DFT results

B₄₁N₃₇H₂₂ glass (at.%, density 2.014 g/cm³) | r2SCAN with HSE06's shift (remark: a learned potential made the glass; this method failed a lab check: refractive index) | n (λ = 633 nm): 1.956
Si₇₃C₈H₁₉ glass (at.%, density 1.978 g/cm³) | r2SCAN with HSE06's shift (remark: a learned potential made the glass; this method failed a lab check: refractive index) | n (λ = 633 nm): 3.689
34.8In₂O₃·41.5SnO₂·13.3Al₂O₃·10.4ZnO glass | r2SCAN with HSE06's shift (remark: a learned potential made the glass) | n (λ = 633 nm): 2.028
Si₅₇C₁₅N₁₁H₁₇ glass (at.%, density 2.375 g/cm³) | r2SCAN with HSE06's shift (remark: a learned potential made the glass; this method failed a lab check: refractive index) | n (λ = 633 nm): 3.257
amorphous Si56N44 at 2.608 g/cm³ | r2SCAN with HSE06's shift (remark: a learned potential made the glass; this method failed a lab check: refractive index) | n (λ = 633 nm): 2.747
amorphous In45Ga28Ge27 oxide | r2SCAN with HSE06's shift (remark: a learned potential made the glass) | n (λ = 633 nm): 1.935
amorphous Sn67Zn33 oxide | r2SCAN with HSE06's shift (remark: a learned potential made the glass) | n (λ = 633 nm): 2.078
(In₂O₃)₀.₅₅(Ga₂O₃)₀.₄₅ glass | r2SCAN with HSE06's shift (remark: a learned potential made the glass) | n (λ = 633 nm): 2.051
Si₅₆H₄₄ glass (at.%, density 1.948 g/cm³) | r2SCAN with HSE06's shift (remark: a learned potential made the glass; this method failed a lab check: refractive index) | n (λ = 633 nm): 3.211
amorphous In38Sn36Ga18Al8 oxide | r2SCAN with HSE06's shift (remark: a learned potential made the glass) | n (λ = 633 nm): 2.039
amorphous Sn68In21Zn11 oxide | r2SCAN with HSE06's shift (remark: a learned potential made the glass) | n (λ = 633 nm): 2.106
(In₂O₃)₀.₇₂₄(SnO₂)₀.₁₅₅(ZnO)₀.₁₂₁ glass | r2SCAN with HSE06's shift (remark: a learned potential made the glass) | n (λ = 633 nm): 2.161
75ZnO·16SnO₂·9GeO₂ glass | r2SCAN with HSE06's shift (remark: a learned potential made the glass) | n (λ = 633 nm): 2.028
(In₂O₃)₀.₆₁₃(GeO₂)₀.₃₈₇ glass | r2SCAN with HSE06's shift (remark: a learned potential made the glass) | n (λ = 633 nm): 2.050
60In₂O₃·24SnO₂·16HfO₂ glass | r2SCAN with HSE06's shift (remark: a learned potential made the glass) | n (λ = 633 nm): 2.104
Si₃₈C₂₇H₃₅ glass (at.%, density 2.136 g/cm³) | r2SCAN with HSE06's shift (remark: a learned potential made the glass; this method failed a lab check: refractive index) | n (λ = 633 nm): 2.431